Calculated properties

Within GGA-PBEsol, BaAu3In in I4mm is found to have a conventional cell volume (Z = 2) of 248.1 Å³.
Within r²SCAN+rVV10, HfZrSnO5 in P21/c is found to have a conventional cell volume of 415.4 Å³ and a number of atoms in the cell of 32.
Ta2NbAu in P4/mmm was studied in PET-OMat-S (machine-learned potential), where its conventional cell volume equals 72.32 Å³, its number of formula units Z equals 1 and its volume per atom equals 18.08 Å³.
YAg2In in P63/mmc was studied in r²SCAN, where its conventional cell volume equals 175.4 Å³, its number of formula units Z equals 2 and its volume per atom equals 21.93 Å³.